MgPd5Sb (space group P4/mmm) by r2SCAN meta-GGA => energy above the ground-state hull 0.0 meV/atom, E_coh per atom 4.04 eV per atom, electronic density of states at the Fermi level N(E_F) 0.25 per eV per atom, bare Sommerfeld coefficient 4.06 mJ/(mol K²), density 9.55 g/cm^3, energy of formation including the spin-orbit interaction -0.502 eV per atom
Cr3Rh (space group Pm-3n, cubic) by r2SCAN meta-GGA => vibrational entropy S_vib at T = 50 K 6.4 J/(mol K), vibrational entropy S_vib at T = 100 K 32.0 J/(mol K), vibrational entropy S_vib at T = 200 K 82.4 J/(mol K), vibrational entropy S_vib at T = 298 K 118.0 J/(mol K), vibrational entropy S_vib at T = 600 K 185.2 J/(mol K), vibrational entropy S_vib at T = 1000 K 235.6 J/(mol K)
FePd12Ag3 (space group P4/mmm, tetragonal) by r2SCAN meta-GGA => energy above the ground-state hull 23 meV/atom, E_coh per atom 3.97 eV per atom, electronic density of states at the Fermi level N(E_F) 0.93 per eV per atom, bare Sommerfeld coefficient 35.0 mJ/(mol K²), density 11.32 g/cm^3
TlF3 (space group Pnma) by r2SCAN meta-GGA => vibrational entropy S_vib at T = 50 K 11.6 J/(mol K), vibrational entropy S_vib at T = 100 K 34.8 J/(mol K), vibrational entropy S_vib at T = 200 K 78.8 J/(mol K), vibrational entropy S_vib at T = 298 K 111.6 J/(mol K), vibrational entropy S_vib at T = 600 K 176.8 J/(mol K), vibrational entropy S_vib at T = 1000 K 226.8 J/(mol K)